Simulation summary

| Crystal | Space group | System | Functional | Remark | Result | expt. |
|---|---|---|---|---|---|---|
| SrCu₂Zn₃ | P6/mmm, #191 | - | DFT-r2SCAN | - | shear modulus 30.2 GPa; Young's modulus 79.9 GPa; Poisson ratio 0.32; density 6.62 g/cm³; hydrostatic bulk modulus 74.2 GPa; universal anisotropy index 0.24 | - |
| beta-V2O5 | P21/m | +1.2% biaxial strain in the (001) plane | HSE06+D3(BJ) | - | calculated band gap 2.97 eV | V2O5 (Pmmn): band gap 2.17 eV (n-type, bulk oxide) |
| Ti₃NbV₈ | R3m, #160 | - | DFT-r2SCAN | - | plasma frequency 2.47 eV; rms Fermi velocity 1.43 ×10⁵ m/s; resistivity times mean free path 13.5 ×10⁻¹⁶ Ω m²; lowest plasma frequency 2.22 eV; highest plasma frequency 2.58 eV; resistivity times mean free path along best axis 12.5 ×10⁻¹⁶ Ω m² | - |
| Sr₆Cu(CN₂)₂N₃ | P2₁/c, #14 | - | DFT-r2SCAN | - | elastic constant (C44) 30.5 GPa; elastic constant (C55) 24.2 GPa; elastic constant (C66) 23.4 GPa; elastic constant (C15) -6.9 GPa; elastic constant (C25) -2.2 GPa; elastic constant (C35) -4.0 GPa | - |
| HfGa₃Al₂ | Cmmm, #65 | - | DFT-r2SCAN | - | resistivity times mean free path along worst axis 16.0 ×10⁻¹⁶ Ω m² | - |
| Ca₂MnNi₃Ge₄ | P4̄m2, #115 | - | DFT-r2SCAN | - | states at the Fermi level per eV per atom of its element (Ca 3d) 0.30; states at the Fermi level per eV per atom of its element (Mn 3d) 0.59; states at the Fermi level per eV per atom of its element (Ni 3d) 0.52; states at the Fermi level per eV per atom of its element (Ge 4s) 0.029; states at the Fermi level per eV per atom of its element (Ge 4p) 0.40 | - |
| Cr2Ni9Zn | P4/mmm | - | DFT-r2SCAN | - | site moments (Cr) 2.47 μB | - |
| ScAg₈ | I4/mmm, #139 | - | DFT-r2SCAN | metallic, and in good metals electrons carry most of the heat | bulk over shear modulus 3.76; longitudinal sound speed 3.78 km/s; transverse sound speed 1.67 km/s; mean sound speed 1.89 km/s; Debye temperature 216 K; minimum lattice thermal conductivity 0.58 W/(m K) | - |
| NbVRh₂ | P4/mmm, #123 | - | DFT-r2SCAN | - | electrons per atom (filled shells, Nb 4d) 4.2; band centre from the Fermi level (filled shells, Nb 4d) -2.89 eV; electrons per atom (filled shells, V 3d) 3.7; band centre from the Fermi level (filled shells, V 3d) -1.88 eV; electrons per atom (filled shells, Rh 4d) 8.2; band centre from the Fermi level (filled shells, Rh 4d) -3.15 eV | - |
| bilayer TaSe2Cl2 | - | - | r2SCAN+rVV10 | this method failed a lab check: work of separation | work of separation 0.231 J/m² | - |
| Mg₂ZnAl | Pm, #6 | - | DFT-r2SCAN | - | density of states within about 0.4 eV of the Fermi level 0.320 states/eV per atom | - |
| molybdenum dinitride (MoN₂) | P6₃/mmc, #194 | CB electrons | r2SCAN with spin–orbit coupling | The undoped crystal's own electrons and holes change the coefficient by 10 μV/K or more up to 10¹⁸ per cm³ at 900 K, and the second set's often at heavier doping and lower temperature too. Those values hang on the gap, and on giving electrons and holes the same relaxation time. r2SCAN usually makes a gap too narrow. HSE06 gives these bands a gap of 1.50 eV | Seebeck coefficient at 300 K (doping 1e+18 per cm³) -615 μV/K; Seebeck coefficient at 300 K (doping 1e+19 per cm³) -421 μV/K; Seebeck coefficient at 300 K (doping 1e+20 per cm³) -254 μV/K; Seebeck coefficient at 300 K (doping 1e+21 per cm³) -134 μV/K | - |
| antimonous sulfate (Sb₂(SO₄)₃) | P2₁/c, #14 | Cu interstitial (Cuᵢ) | r2SCAN with HSE06 band edges | - | transition level above valence band (0/-1) 3.99 eV; transition level below conduction band (0/-1) 1.59 eV | - |
| Be₂SSe | I4̄2d, #122 | -0.8% uniaxial strain along [100] | r2SCAN+D3(BJ) | - | calculated band gap 3.24 eV | - |
| C₇H₈BrNO | P1̄, #2 | - | r2SCAN+rVV10 | - | electrons per atom (filled shells, N 2p) 3.6; band centre from the valence band top (filled shells, N 2p) -4.25 eV; electrons per atom (filled shells, Br 4p) 5.0; band centre from the valence band top (filled shells, Br 4p) -2.42 eV | - |
| Cd₃Sb₂I₆ | P3̄m1, #164 | H interstitial (Hᵢ) | r2SCAN+rVV10, against HSE06's band edges | - | formation energy of interstitial H⁺ at the valence-band top 1.03 eV | - |